Computed values

At the r2SCAN+rVV10 with HSE06 band edges level, the iridium(111)/Ti-terminated lead titanate (100) interface shows an electron barrier of 0.96 eV. At the r2SCAN with HSE06 band edges level, the pentamolybdenum trisilicide–zinc oxide (101̄0) interface (remark: this method failed its lab check) shows an electron barrier of -0.08 eV and a hole barrier of 2.58 eV. At the r2SCAN with hybrid band edges level, amorphous Er2Si2O7 on 4H-SiC (remark: a learned potential made the glass; this method failed a lab check: barrier for electrons; 4f levels left out) shows an electron barrier of 1.76 eV. At the r2SCAN+rVV10 with HSE06 band edges level, face-centered cubic aluminum(111) on top of trigonal CaMg₂Sb₂(0001) (remark: this method failed a lab check: a barrier's change between two metals on one substrate) shows an electron barrier of 0.848 eV and a hole barrier of 0.326 eV. According to r2SCAN with HSE06 band edges, the RhIn–diamond(100) interface (remark: this method failed its lab check) has an electron barrier of 4.54 eV and a hole barrier of 0.76 eV. According to r2SCAN with hybrid band edges, amorphous La0.6Si0.4O1.46N0.16 on 4H-SiC (remark: a learned potential made the glass; this method failed a lab check: barrier for electrons) has an electron barrier of 1.298 eV. At the r2SCAN+rVV10 with HSE06 band edges level, cubic tantalum nitride (100) on top of L-Mg₂NF(001) (remark: this method failed a lab check: a barrier's change between two metals on one substrate) shows an electron barrier of 0.952 eV and a hole barrier of 2.72 eV. At the r2SCAN with hybrid band edges level, B₂Sr₂O₅ on gallium nitride (remark: a learned potential made the glass; this method failed a lab check: barrier for electrons) shows an electron barrier of 2.398 eV. According to r2SCAN+rVV10 with HSE06 band edges, orthorhombic SrSn(010) on top of tetragonal strontium orthotitanate (110) (remark: this method failed a lab check: a barrier's change between two metals on one substrate) has an electron barrier of -0.02 eV and a hole barrier of 3.55 eV. At the r2SCAN with HSE06 band edges level, the indium bismuthide–6H-SiC(0001̄) interface (remark: this method failed its lab check) shows an electron barrier of 2.22 eV and a hole barrier of 0.69 eV. According to r2SCAN+rVV10 with HSE06 band edges, the platinum(001)/niobium pentoxide (111) interface has an electron barrier of 1.04 eV. At the r2SCAN with hybrid band edges level, Sc₀.₉Ga₀.₁O₁.₅ on 4H-SiC (remark: a learned potential made the glass; this method failed a lab check: barrier for electrons) shows an electron barrier of 0.682 eV. At the r2SCAN+rVV10 with HSE06 band edges level, fcc copper(110) on top of rhombohedral ZnPtF₆(011̄2) (remark: this method failed a lab check: a barrier's change between two metals on one substrate) shows an electron barrier of 0.854 eV and a hole barrier of 3.41 eV. According to r2SCAN+rVV10 with HSE06 band edges, Fm-3m Au(111) on P42/ncm AuI(001) (remark: this method failed a lab check: a barrier's change between two metals on one substrate) has an electron barrier of 1.45 eV and a hole barrier of 0.649 eV. According to r2SCAN with HSE06 band edges, the ScNiGa₂–aluminum nitride (0001) interface (remark: this method failed its lab check) has an electron barrier of 3.20 eV and a hole barrier of 2.41 eV. At the r2SCAN+rVV10 with HSE06 band edges level, the molybdenum(110)/1L platinum ditelluride contact (remark: this method failed a lab check: a barrier's change between two contacts, against spectra) shows an electron barrier of 1.01 eV and a hole barrier of -0.362 eV. According to r2SCAN with HSE06 band edges, the gadolinium hexaboride–silicon(111) interface (remark: this method failed its lab check; 4f levels left out) has an electron barrier of 0.56 eV and a hole barrier of 0.56 eV. According to r2SCAN+rVV10 with HSE06 band edges, face-centered cubic palladium(111) on top of tetragonal silver indium selenide (101) (remark: this method failed a lab check: a barrier's change between two metals on one substrate) has an electron barrier of 0.02 eV and a hole barrier of 0.86 eV. According to r2SCAN+rVV10 with HSE06 band edges, cubic iridium(111) on top of orthorhombic SrSi₆N₈(010) (remark: this method failed a lab check: a barrier's change between two metals on one substrate) has an electron barrier of 3.22 eV and a hole barrier of 1.22 eV. According to r2SCAN+rVV10 with HSE06 band edges, hexagonal Ti₂GaC(0001) on top of tetragonal Ga₂AsP(100) [zincblende (110)] (remark: this method failed a lab check: a barrier's change between two metals on one substrate) has an electron barrier of 0.89 eV and a hole barrier of 0.87 eV. According to r2SCAN+rVV10 with HSE06 band edges, the CuZn(110)/Al-terminated lithium aluminate (101) interface has an electron barrier of 3.15 eV. At the r2SCAN with HSE06 band edges level, the Au₃Cu–germanium(100) interface (remark: this method failed its lab check) shows an electron barrier of 0.61 eV and a hole barrier of 0.05 eV. According to r2SCAN+rVV10 with HSE06 band edges, hexagonal Ta₂GaC(0001) on top of monoclinic lanthanum disilicate (011) (remark: this method failed a lab check: a barrier's change between two metals on one substrate) has an electron barrier of 2.03 eV and a hole barrier of 4.92 eV. According to r2SCAN+rVV10 with HSE06 band edges, P4/mmm CoPt(001) on Pa-3 RuSe2(100) (remark: this method failed a lab check: a barrier's change between two metals on one substrate) has an electron barrier of -0.101 eV and a hole barrier of 1.33 eV.